r2SCAN+rVV10 gives a-Hf18.8Si8.1Nb5.5O67.6 (remark: a learned potential made the glass) a mean Born charge (Hf) of 4.91 e, a mean Born charge (Nb) of 5.55 e, a mean Born charge (O) of -2.25 e and a mean Born charge (Si) of 3.64 e.

PBEsol predicts that La4SiGe3 in Cm has a volume of 25.7 Å³/atom.

r2SCAN predicts that HfPt8 in I4/mmm (remark: metallic, and in good metals electrons carry most of the heat) has a bulk over shear modulus of 2.98, a longitudinal sound speed of 4.27 km/s, a transverse sound speed of 2.06 km/s, a mean sound speed of 2.31 km/s, a Debye temperature of 275 K and a minimum lattice thermal conductivity of 0.75 W/(m K).

r2SCAN, from the elastic constants predicts that B10 Ca5 Rh14 in Fmmm has a longitudinal sound speed of a polycrystal of 6.57 km/s, a shear sound speed of a polycrystal of 3.65 km/s and a Debye temperature from the elastic constants of 511 K.

r2SCAN predicts that the (110) Heusler Co2ZrSn surface has a surface energy of 1.95 J/m2.

r2SCAN+rVV10 predicts that the hexagonal tungsten diselenide (0001)/trigonal thulium oxysulfide (0001) interface, fit 2 has a work of separation of 0.365 J/m², a shortest distance across of 3.10 Å and an interface dipole of -0.0405 eV.

r2SCAN with HSE06 band edges gives W on Mo's site in Mo2O4(P2O7) in Pnma (site 4c at -0.0 0.25 0.22) a unpaired electrons (charge +2) of 0.00, a unpaired electrons (charge +1) of 1 and a unpaired electrons (charge 0) of 0.00.

PBEsol gives Cd1 Mg4 S8 Zn3 in P1 a mean electron effective mass of 0.21 m_e.

r2SCAN predicts that TaBe2 in Fd-3m (remark: metallic, and in good metals electrons carry most of the heat) has a bulk over shear modulus of 1.30, a longitudinal sound speed of 6.06 km/s, a transverse sound speed of 3.74 km/s, a mean sound speed of 4.12 km/s, a Debye temperature of 544 K and a minimum lattice thermal conductivity of 1.5 W/(m K).

r2SCAN+rVV10 predicts that the tetragonal hafnium dihydride (101)/hexagonal ruthenium(0001) interface, fit 3 has a work of separation of 3.85 J/m², a shortest distance across of 1.83 Å and a contact potential of -1.30 eV.

GW (G₀W₀@HSE06) gives chalcopyrite CuGaTe2 in I-42d a computed smallest direct gap of 1.429 eV. Experimentally, it has a band gap of 1.23 eV (chalcopyrite).

r2SCAN+rVV10 gives Cl2 Fr1 H1 in Immm an electron mass (along c) of 0.43 m_e, an electron mass (along a) of 0.45 m_e and an electron mass (along b) of 0.45 m_e.